We ran HSE06 on Si-site C neighboring F in an interstitial position in zinc blende SiGe (ordered alloy phase) (remark: the host may rearrange around C_Si–F_i(0); C_Si–F_i(-1) can rearrange into a lower defect) and found that its metastable acceptor ionization energy (0/-) is 0.51 eV and its metastable (0/-) charge transition level below the CBM is 0.58 eV.

When an O monovacancy neighboring an O monovacancy in ferroelectric orthorhombic hafnium oxide is calculated with r²SCAN, the metastable (4+/3+) charge transition level above the VBM is 2.99 eV, the metastable (3+/2+) charge transition level above the VBM is 2.81 eV, the metastable acceptor ionization energy (0/-) is 4.30 eV, the metastable (-/2-) charge transition level above the VBM is 4.41 eV, the metastable (2-/3-) charge transition level above the VBM is 4.67 eV and the metastable (3-/4-) charge transition level above the VBM is 4.50 eV.

When Ga-site Sn neighboring a Ga monovacancy in monoclinic gallium oxide is calculated with r²SCAN (remark: Sn_Ga–v_Ga can rearrange into a lower defect), the metastable (+/0) charge transition level above the VBM is 0.06 eV, the metastable acceptor ionization energy (0/-) is 1.05 eV and the metastable (-/2-) charge transition level above the VBM is 0.80 eV.

We ran HSE06 on Si-site As neighboring O-site C in low quartz (silica) (remark: As_Si–C_O can rearrange into a lower defect) and found that its metastable (-/2-) charge transition level above the VBM is 7.58 eV and its metastable (-/2-) charge transition level below the CBM is 0.20 eV.

We ran r²SCAN on Hf-site Ti neighboring H in an interstitial position in hafnium silicate (I41/amd) and found that its metastable acceptor ionization energy (0/-) is 4.79 eV and its metastable (-/2-) charge transition level above the VBM is 3.91 eV.